Computed values

At the r²SCAN with spin–orbit coupling level, electrons in Sr3BiN (Pm-3m) (remark: The undoped crystal's own electrons and holes change the coefficient by 10 μV/K or more up to 10¹⁸ per cm³ at 600 K and up to 10¹⁹ at 900 K, and the second set's often at heavier doping and lower temperature too. Those values hang on the gap, and on giving electrons and holes the same relaxation time. r2SCAN usually makes a gap too narrow. HSE06 gives these bands a gap of 0.58 eV) shows a Seebeck coefficient at 600 K (doping 1e+18 per cm³) of -263 μV/K, a Seebeck coefficient at 600 K (doping 1e+19 per cm³) of -298 μV/K and a Seebeck coefficient at 600 K (doping 1e+20 per cm³) of -135 μV/K. According to r²SCAN with spin–orbit coupling, electron transport in O6 Sr1 W1 Zr1 (P-31c) (remark: The electrons are so heavy that they may hop rather than move in bands, which the calculation assumes) has a Seebeck coefficient at 600 K (doping 1e+18 per cm³) of -789 μV/K, a Seebeck coefficient at 600 K (doping 1e+19 per cm³) of -591 μV/K, a Seebeck coefficient at 600 K (doping 1e+20 per cm³) of -393 μV/K and a Seebeck coefficient at 600 K (doping 1e+21 per cm³) of -199 μV/K. According to HSE06 with spin–orbit coupling, hole transport in Cd2 O3 Zn1 (Imm2) has a Seebeck coefficient at 600 K (doping 1e+18 per cm³) of 756 μV/K, a Seebeck coefficient at 600 K (doping 1e+19 per cm³) of 557 μV/K, a Seebeck coefficient at 600 K (doping 1e+20 per cm³) of 361 μV/K and a Seebeck coefficient at 600 K (doping 1e+21 per cm³) of 178 μV/K. According to HSE06 with spin–orbit coupling, hole transport in In1 La1 Te2 (Amm2) has a Seebeck coefficient at 600 K (doping 1e+18 per cm³) of 163 μV/K, a Seebeck coefficient at 600 K (doping 1e+19 per cm³) of 311 μV/K and a Seebeck coefficient at 600 K (doping 1e+20 per cm³) of 142 μV/K. According to r²SCAN with spin–orbit coupling, hole transport in Cu2 Ge1 Se4 Sr1 (Ama2) (remark: The undoped crystal's own electrons and holes change the coefficient by 10 μV/K or more up to 10¹⁹ per cm³ at 900 K, and the second set's often at heavier doping and lower temperature too. Those values hang on the gap, and on giving electrons and holes the same relaxation time. r2SCAN usually makes a gap too narrow. HSE06 gives these bands a gap of 1.70 eV) has a Seebeck coefficient at 600 K (doping 1e+18 per cm³) of 654 μV/K, a Seebeck coefficient at 600 K (doping 1e+19 per cm³) of 457 μV/K, a Seebeck coefficient at 600 K (doping 1e+20 per cm³) of 264 μV/K and a Seebeck coefficient at 600 K (doping 1e+21 per cm³) of 103 μV/K. According to HSE06 with spin–orbit coupling, electron transport in F1 O1 Y1 (Pnma) has a Seebeck coefficient at 600 K (doping 1e+18 per cm³) of -827 μV/K, a Seebeck coefficient at 600 K (doping 1e+19 per cm³) of -628 μV/K, a Seebeck coefficient at 600 K (doping 1e+20 per cm³) of -430 μV/K and a Seebeck coefficient at 600 K (doping 1e+21 per cm³) of -233 μV/K. At the r²SCAN with spin–orbit coupling level, electron transport in cubic K2Sn2O3 shows a Seebeck coefficient at 600 K (doping 1e+18 per cm³) of -617 μV/K, a Seebeck coefficient at 600 K (doping 1e+19 per cm³) of -420 μV/K, a Seebeck coefficient at 600 K (doping 1e+20 per cm³) of -235 μV/K and a Seebeck coefficient at 600 K (doping 1e+21 per cm³) of -112 μV/K. At the HSE06 with spin–orbit coupling level, electron transport in Ga1 O6 Sb1 Sr2 (Fm-3m) shows a Seebeck coefficient at 600 K (doping 1e+18 per cm³) of -398 μV/K, a Seebeck coefficient at 600 K (doping 1e+19 per cm³) of -208 μV/K and a Seebeck coefficient at 600 K (doping 1e+20 per cm³) of -67 μV/K. At the r²SCAN with spin–orbit coupling level, electron transport in Bi1 Cu1 La2 S5 (Pnma) (remark: The undoped crystal's own electrons and holes change the coefficient by 10 μV/K or more up to 10¹⁸ per cm³ at 900 K, and the second set's often at heavier doping and lower temperature too. Those values hang on the gap, and on giving electrons and holes the same relaxation time. r2SCAN usually makes a gap too narrow. HSE06 gives these bands a gap of 1.56 eV) shows a Seebeck coefficient at 600 K (doping 1e+18 per cm³) of -663 μV/K, a Seebeck coefficient at 600 K (doping 1e+19 per cm³) of -465 μV/K, a Seebeck coefficient at 600 K (doping 1e+20 per cm³) of -267 μV/K and a Seebeck coefficient at 600 K (doping 1e+21 per cm³) of -84 μV/K. At the HSE06 with spin–orbit coupling level, hole transport in δ-SrSiO3 shows a Seebeck coefficient at 600 K (doping 1e+18 per cm³) of 724 μV/K, a Seebeck coefficient at 600 K (doping 1e+19 per cm³) of 525 μV/K, a Seebeck coefficient at 600 K (doping 1e+20 per cm³) of 326 μV/K and a Seebeck coefficient at 600 K (doping 1e+21 per cm³) of 117 μV/K. According to r²SCAN with spin–orbit coupling, electron transport in Cu2 Mo1 O4 (Fd-3m) (remark: The undoped crystal's own electrons and holes change the coefficient by 10 μV/K or more up to 10¹⁹ per cm³ at 900 K, and the second set's often at heavier doping and lower temperature too. Those values hang on the gap, and on giving electrons and holes the same relaxation time. r2SCAN usually makes a gap too narrow. HSE06 gives these bands a gap of 1.94 eV) has a Seebeck coefficient at 600 K (doping 1e+18 per cm³) of -822 μV/K, a Seebeck coefficient at 600 K (doping 1e+19 per cm³) of -630 μV/K, a Seebeck coefficient at 600 K (doping 1e+20 per cm³) of -433 μV/K and a Seebeck coefficient at 600 K (doping 1e+21 per cm³) of -243 μV/K. According to r²SCAN with spin–orbit coupling, electron transport in In1 Li1 O8 Rh4 (F-43m) (remark: The undoped crystal's own electrons and holes change the coefficient by 10 μV/K or more up to 10¹⁸ per cm³ at 900 K, and the second set's often at heavier doping and lower temperature too. Those values hang on the gap, and on giving electrons and holes the same relaxation time. r2SCAN usually makes a gap too narrow. HSE06 gives these bands a gap of 2.36 eV) has a Seebeck coefficient at 600 K (doping 1e+18 per cm³) of -598 μV/K, a Seebeck coefficient at 600 K (doping 1e+19 per cm³) of -402 μV/K, a Seebeck coefficient at 600 K (doping 1e+20 per cm³) of -212 μV/K and a Seebeck coefficient at 600 K (doping 1e+21 per cm³) of -71 μV/K. At the HSE06 with spin–orbit coupling level, hole transport in Cd1 Hg2 Te3 (Cc) shows a Seebeck coefficient at 600 K (doping 1e+18 per cm³) of -23 μV/K, a Seebeck coefficient at 600 K (doping 1e+19 per cm³) of 301 μV/K, a Seebeck coefficient at 600 K (doping 1e+20 per cm³) of 152 μV/K and a Seebeck coefficient at 600 K (doping 1e+21 per cm³) of 52 μV/K. According to r²SCAN with spin–orbit coupling, hole transport in Ag1 P2 S6 Sc1 (P-31c) has a Seebeck coefficient at 600 K (doping 1e+18 per cm³) of 804 μV/K, a Seebeck coefficient at 600 K (doping 1e+19 per cm³) of 606 μV/K, a Seebeck coefficient at 600 K (doping 1e+20 per cm³) of 408 μV/K and a Seebeck coefficient at 600 K (doping 1e+21 per cm³) of 211 μV/K. At the HSE06 with spin–orbit coupling level, hole transport in cubic La2O3 shows a Seebeck coefficient at 600 K (doping 1e+18 per cm³) of 738 μV/K, a Seebeck coefficient at 600 K (doping 1e+19 per cm³) of 540 μV/K, a Seebeck coefficient at 600 K (doping 1e+20 per cm³) of 344 μV/K and a Seebeck coefficient at 600 K (doping 1e+21 per cm³) of 164 μV/K. At the r²SCAN with spin–orbit coupling level, electrons in BaGeTeO6 (P-31c) shows a Seebeck coefficient at 600 K (doping 1e+18 per cm³) of -497 μV/K, a Seebeck coefficient at 600 K (doping 1e+19 per cm³) of -302 μV/K and a Seebeck coefficient at 600 K (doping 1e+20 per cm³) of -130 μV/K.